Formula & Space group & Functional & Result \\
\hline
Ca2MnN3 & C2/c & r2SCAN shifted to the HSE06 gap & refractive index at long wavelengths 2.77; electronic permittivity 7.66; refractive index at 589 nm 3.55; birefringence at long wavelengths 0.070; birefringence at 589 nm 0.561; onset of direct absorption at 1 per μm 1.81 eV \\
RaPtTeO6 & P312 & r2SCAN shifted to the HSE06 gap & refractive index at long wavelengths 1.99; electronic permittivity 3.97; refractive index at 589 nm 2.04; birefringence at long wavelengths 0.128; birefringence at 589 nm 0.148; Abbe number 26 \\
C8H16N6S2 & C2/c & r2SCAN+rVV10 shifted to the HSE06 gap & refractive index at long wavelengths 1.76; electronic permittivity 3.10; refractive index at 589 nm 1.81; birefringence at long wavelengths 0.230; birefringence at 589 nm 0.299; Abbe number 15 \\
Nb3SeICl6 & P3m1 & r2SCAN+rVV10 shifted to the HSE06 gap & refractive index at long wavelengths 2.56; electronic permittivity 6.57; refractive index at 589 nm 2.42; birefringence at long wavelengths 0.339; birefringence at 589 nm 0.343; onset of direct absorption at 1 per μm 1.63 eV \\
SrSAt & C2/m & r2SCAN+rVV10 shifted to the HSE06 gap & refractive index at long wavelengths 2.10; electronic permittivity 4.42; refractive index at 589 nm 2.20; birefringence at long wavelengths 0.296; birefringence at 589 nm 0.395; Abbe number 14 \\
Pr2Se4Sr & I-42d & r2SCAN+rVV10 shifted to the HSE06 gap & refractive index at long wavelengths 2.75; electronic permittivity 7.54; refractive index at 589 nm 3.01; birefringence at long wavelengths 0.000; birefringence at 589 nm 0.006; onset of direct absorption at 1 per μm 2.79 eV \\
Br6CdCs2V & Fm-3m & r2SCAN+U+rVV10 shifted to the HSE06 gap & refractive index at long wavelengths 1.89; electronic permittivity 3.58; refractive index at 589 nm 1.94; onset of direct absorption at 1 per μm 3.92 eV; theoretical onset above band gap 1.53 eV; onset of direct absorption at 10 per μm 4.38 eV \\
C2Cs2O6Pd & C2/m & r2SCAN shifted to the HSE06 gap & refractive index at long wavelengths 1.70; electronic permittivity 2.87; refractive index at 589 nm 1.73; birefringence at long wavelengths 0.185; birefringence at 589 nm 0.212; Abbe number 28 \\